1. Ge₃Se₄ in No. 12: DFT-r2SCAN real part of the relative permittivity at 633 nm 13, imaginary part of the relative permittivity at 633 nm 11
2. Pt₅AuZn₂ intermetallic in No. 55: DFT-r2SCAN real part of the relative permittivity at 633 nm -3.0, imaginary part of the relative permittivity at 633 nm 33
3. La₂IrSi (lanthanum iridium silicide) in No. 11: DFT-r2SCAN real part of the relative permittivity at 633 nm 4.5, imaginary part of the relative permittivity at 633 nm 16
4. kotulskite (PdTe) in P63/mmc: DFT-r2SCAN real part of the relative permittivity at 633 nm -16, imaginary part of the relative permittivity at 633 nm 14